- Cu2Ir (#189): DFT (PBEsol) volume of the unit cell 114.8 Å³, number of formula units Z 3
- MgNaBN2 (#129): r2SCAN meta-GGA volume of the unit cell (Z = 2) 149.6 Å³
- RhTb3Ge3 (#12): r2SCAN meta-GGA volume of the unit cell 596.4 Å³, number of atoms in the cell 28
- Al2ScBN4 (#6): r2SCAN meta-GGA volume of the unit cell (8 atoms) 81.85 Å³, volume per atom 10.23 Å³
- Mo2PbBaO8 (#82): r2SCAN meta-GGA volume of the unit cell (Z = 2) 380.2 Å³
- Ca16N8ClF7 (P-1): HSE06 hybrid DFT volume of the unit cell 513.3 Å³, number of atoms in the cell 32
- Cu2Ni (#225): r2SCAN meta-GGA volume of the unit cell (12 atoms) 158.4 Å³, volume per atom 13.20 Å³
- BAl3P3Sb (Amm2): r2SCAN meta-GGA volume of the unit cell 321.2 Å³, number of atoms in the cell 16
- BaTi2O4 (P21/m): r2SCAN+U volume of the unit cell 203.1 Å³, number of formula units Z 2
- Fe2CoCaO6 (#5): r2SCAN meta-GGA volume of the unit cell 240.4 Å³, number of formula units Z 2, volume per atom 12.02 Å³
- bcc elemental antimony: RPBE volume of the unit cell 55.32 Å³, number of atoms in the cell 2
- Bi2WO6 (BWO) (#41): DFT-LDA volume of the unit cell 477.2 Å³, number of formula units Z 4
- CuSr2Si2O7 (#113): r2SCAN0 volume of the unit cell 328.9 Å³, number of formula units Z 2
- C5N4 (R3c): HSE06+D3 volume of the unit cell (hexagonal axes) 809.2 Å³, number of atoms in the cell 54, volume per atom 14.99 Å³
- CdCuPb2O4 (#123): DFT-LDA volume of the unit cell (Z = 1) 125.3 Å³
- TaSiC2 (#160): DFT (PBEsol) volume of the unit cell (hexagonal axes, 12 atoms) 146.1 Å³